When Co$_{6}$Ru in C2/m, no. 12 (under biaxial strain of +1% in the (100) plane) is calculated with PBEsol, the maximum first-shell Co–neighbour separation r$_{max}$ is 2.546 Å and the strain along the (100) plane normal is -0.870 %.
When CoRhIrV in Pmmm, no. 47 is calculated with r2SCAN, the maximum first-shell Co–neighbour separation r$_{max}$ is 2.650 Å.
We ran r2SCAN on IrCoGe$_{2}$ in P2$_{1}$, no. 4 (-0.8% uniaxial deformation along [001]) and found that its maximum first-shell Co–neighbour separation r$_{max}$ is 2.958 Å and its average strain perpendicular to the loading direction is 0.373 %.